First-principles data

HSE06+D3(BJ) run on ZnCdO2 [Cm, monoclinic], P1-type order, 54% pairs of dissimilar atoms (remark: doubtful: it includes the strain energy of another functional's geometry) finished: energy relative to the Cm order with 58% unlike pairs = 5.816 meV/atom